Calculated properties

RbHfO2F [Pmma] by r²SCAN+rVV10 -> ρ 7.18 g/cm^3, decomposition energy ΔEd (compound minus competing phases) 56 meV atom⁻¹, energy of cohesion 6.26 eV atom⁻¹
silver tetrachloroaurate [No. 15] by r2SCAN -> electron effective mass 1.26 m0
2H-tin(IV) sulfide, -2% isotropic strain within the (0001) plane by LDA (VWN) -> hole eff. mass (directional harmonic avg.) 0.528 m0
TiAl3-type TaGa3, +1.2% isotropic strain within the (001) plane by PBEsol -> bulk resistivity at room temperature 33 μΩ·cm